Task: estimate the r2SCAN with spin–orbit coupling result for conduction-band electrons in marcasite-type OsAs2 (remark: The undoped crystal's own electrons and holes change the coefficient by 10 μV/K or more up to 10¹⁸ per cm³ at 600 K and up to 10¹⁹ at 900 K, and the second set's often at heavier doping and lower temperature too. Those values hang on the gap, and on giving electrons and holes the same relaxation time. r2SCAN usually makes a gap too narrow. HSE06 gives these bands a gap of 1.20 eV).
Answer: Seebeck coefficient α for a doping density of 1e+18/cm³ at 900 K -255 μV/K, Seebeck coefficient α for a doping density of 1e+19/cm³ at 900 K -467 μV/K, Seebeck coefficient α for a doping density of 1e+20/cm³ at 900 K -365 μV/K and Seebeck coefficient α for a doping density of 1e+21/cm³ at 900 K -177 μV/K

Task: estimate the r2SCAN with spin–orbit coupling result for electrons in Sr2AlSiP (P21/m) (remark: The undoped crystal's own electrons and holes change the coefficient by 10 μV/K or more up to 10¹⁹ per cm³ at 600 K and up to 10²⁰ at 900 K, and the second set's often at heavier doping and lower temperature too. Those values, of which some even have their sign reversed, hang on the gap, and on giving electrons and holes the same relaxation time. r2SCAN usually makes a gap too narrow. HSE06 gives these bands a gap of 0.73 eV).
Answer: Seebeck coefficient α for a doping density of 1e+18/cm³ at 900 K 37 μV/K, Seebeck coefficient α for a doping density of 1e+19/cm³ at 900 K -135 μV/K, Seebeck coefficient α for a doping density of 1e+20/cm³ at 900 K -277 μV/K and Seebeck coefficient α for a doping density of 1e+21/cm³ at 900 K -107 μV/K

Task: estimate the r2SCAN with spin–orbit coupling result for positive charge carriers (holes) in Ho1 Se2 (P4/nmm) (remark: The undoped crystal's own electrons and holes change the coefficient by 10 μV/K or more up to 10²⁰ per cm³ at 300 K, up to 10²¹ at 600 K and up to 10²¹ at 900 K, and the second set's often at heavier doping and lower temperature too. Those values hang on the overlap, and on giving electrons and holes the same relaxation time. r2SCAN can close a real gap).
Answer: Seebeck coefficient α for a doping density of 1e+18/cm³ at 900 K 1 μV/K, Seebeck coefficient α for a doping density of 1e+19/cm³ at 900 K 1 μV/K, Seebeck coefficient α for a doping density of 1e+20/cm³ at 900 K 1 μV/K and Seebeck coefficient α for a doping density of 1e+21/cm³ at 900 K 0 μV/K

Q: What does r2SCAN with spin–orbit coupling give for conduction-band electrons in F7 Ge1 Sc1 (P2_1/m)?
A: The Seebeck coefficient α for a doping density of 1e+18/cm³ at 900 K is -741 μV/K, the Seebeck coefficient α for a doping density of 1e+19/cm³ at 900 K is -542 μV/K, the Seebeck coefficient α for a doping density of 1e+20/cm³ at 900 K is -345 μV/K and the Seebeck coefficient α for a doping density of 1e+21/cm³ at 900 K is -154 μV/K.

Task: estimate the HSE06 with spin–orbit coupling result for conduction-band electrons in norsethite BaMg(CO3)2 (R-3c).
Answer: Seebeck coefficient α for a doping density of 1e+18/cm³ at 900 K -672 μV/K, Seebeck coefficient α for a doping density of 1e+19/cm³ at 900 K -475 μV/K, Seebeck coefficient α for a doping density of 1e+20/cm³ at 900 K -282 μV/K and Seebeck coefficient α for a doping density of 1e+21/cm³ at 900 K -116 μV/K

Task: estimate the r2SCAN with spin–orbit coupling result for positive charge carriers (holes) in ordered YAgTe0.5Se1.5 (Cm).
Answer: Seebeck coefficient α for a doping density of 1e+18/cm³ at 900 K 555 μV/K, Seebeck coefficient α for a doping density of 1e+19/cm³ at 900 K 365 μV/K, Seebeck coefficient α for a doping density of 1e+20/cm³ at 900 K 190 μV/K and Seebeck coefficient α for a doping density of 1e+21/cm³ at 900 K 110 μV/K

Q: What does r2SCAN with spin–orbit coupling give for conduction-band electrons in double perovskite Ba2MgMoO6?
A: The Seebeck coefficient α for a doping density of 1e+18/cm³ at 900 K is -765 μV/K, the Seebeck coefficient α for a doping density of 1e+19/cm³ at 900 K is -566 μV/K, the Seebeck coefficient α for a doping density of 1e+20/cm³ at 900 K is -369 μV/K and the Seebeck coefficient α for a doping density of 1e+21/cm³ at 900 K is -178 μV/K.

Q: What does r2SCAN with spin–orbit coupling give for positive charge carriers (holes) in La3 S6 Sb1 (Cmc2_1)?
A: The Seebeck coefficient α for a doping density of 1e+18/cm³ at 900 K is 732 μV/K, the Seebeck coefficient α for a doping density of 1e+19/cm³ at 900 K is 540 μV/K and the Seebeck coefficient α for a doping density of 1e+20/cm³ at 900 K is 340 μV/K.

Task: estimate the HSE06 with spin–orbit coupling result for conduction-band electrons in antiferroelectric NaCN.
Answer: Seebeck coefficient α for a doping density of 1e+18/cm³ at 900 K -832 μV/K, Seebeck coefficient α for a doping density of 1e+19/cm³ at 900 K -634 μV/K, Seebeck coefficient α for a doping density of 1e+20/cm³ at 900 K -435 μV/K and Seebeck coefficient α for a doping density of 1e+21/cm³ at 900 K -237 μV/K

Q: What does r2SCAN with spin–orbit coupling give for conduction-band electrons in Cu2 O1 (Imma) (remark: The undoped crystal's own electrons and holes change the coefficient by 10 μV/K or more up to 10¹⁸ per cm³ at 300 K, up to 10¹⁹ at 600 K and up to 10¹⁹ at 900 K, and the second set's often at heavier doping and lower temperature too. Those values hang on the overlap, and on giving electrons and holes the same relaxation time. r2SCAN can close a real gap. HSE06 gives these bands a gap of 0.80 eV)?
A: The Seebeck coefficient α for a doping density of 1e+18/cm³ at 900 K is -65 μV/K, the Seebeck coefficient α for a doping density of 1e+19/cm³ at 900 K is -67 μV/K and the Seebeck coefficient α for a doping density of 1e+20/cm³ at 900 K is -60 μV/K.

Task: estimate the r2SCAN with spin–orbit coupling result for conduction-band electrons in Bi1 Mg1 O5 V1 (P2_1/c) (remark: The electrons are so heavy that they may hop rather than move in bands, which the calculation assumes).
Answer: Seebeck coefficient α for a doping density of 1e+18/cm³ at 900 K -797 μV/K, Seebeck coefficient α for a doping density of 1e+19/cm³ at 900 K -598 μV/K, Seebeck coefficient α for a doping density of 1e+20/cm³ at 900 K -400 μV/K and Seebeck coefficient α for a doping density of 1e+21/cm³ at 900 K -199 μV/K

Task: estimate the r2SCAN with spin–orbit coupling result for positive charge carriers (holes) in Be1 F4 Na2 (P2_1/c) (remark: The holes are so heavy that they may hop rather than move in bands, which the calculation assumes).
Answer: Seebeck coefficient α for a doping density of 1e+18/cm³ at 900 K 939 μV/K, Seebeck coefficient α for a doping density of 1e+19/cm³ at 900 K 740 μV/K, Seebeck coefficient α for a doping density of 1e+20/cm³ at 900 K 542 μV/K and Seebeck coefficient α for a doping density of 1e+21/cm³ at 900 K 343 μV/K

Q: What does HSE06 with spin–orbit coupling give for positive charge carriers (holes) in La1 O9 V3 (C222_1)?
A: The Seebeck coefficient α for a doping density of 1e+18/cm³ at 900 K is 781 μV/K, the Seebeck coefficient α for a doping density of 1e+19/cm³ at 900 K is 583 μV/K, the Seebeck coefficient α for a doping density of 1e+20/cm³ at 900 K is 384 μV/K and the Seebeck coefficient α for a doping density of 1e+21/cm³ at 900 K is 182 μV/K.

Task: estimate the HSE06 with spin–orbit coupling result for positive charge carriers (holes) in Bi2 Ca2 O5 (P2_1/c).
Answer: Seebeck coefficient α for a doping density of 1e+18/cm³ at 900 K 699 μV/K, Seebeck coefficient α for a doping density of 1e+19/cm³ at 900 K 501 μV/K, Seebeck coefficient α for a doping density of 1e+20/cm³ at 900 K 305 μV/K and Seebeck coefficient α for a doping density of 1e+21/cm³ at 900 K 124 μV/K

Q: What does r2SCAN with spin–orbit coupling give for conduction-band electrons in Ba1 Mo1 N2 O1 (C222_1) (remark: The undoped crystal's own electrons and holes change the coefficient by 10 μV/K or more up to 10¹⁸ per cm³ at 900 K, and the second set's often at heavier doping and lower temperature too. Those values hang on the gap, and on giving electrons and holes the same relaxation time. r2SCAN usually makes a gap too narrow. HSE06 gives these bands a gap of 1.85 eV)?
A: The Seebeck coefficient α for a doping density of 1e+18/cm³ at 900 K is -651 μV/K, the Seebeck coefficient α for a doping density of 1e+19/cm³ at 900 K is -472 μV/K, the Seebeck coefficient α for a doping density of 1e+20/cm³ at 900 K is -279 μV/K and the Seebeck coefficient α for a doping density of 1e+21/cm³ at 900 K is -118 μV/K.

Q: What does HSE06 with spin–orbit coupling give for positive charge carriers (holes) in C1 O4 Pb2 (P2_12_12_1)?
A: The Seebeck coefficient α for a doping density of 1e+18/cm³ at 900 K is 767 μV/K, the Seebeck coefficient α for a doping density of 1e+19/cm³ at 900 K is 568 μV/K, the Seebeck coefficient α for a doping density of 1e+20/cm³ at 900 K is 370 μV/K and the Seebeck coefficient α for a doping density of 1e+21/cm³ at 900 K is 175 μV/K.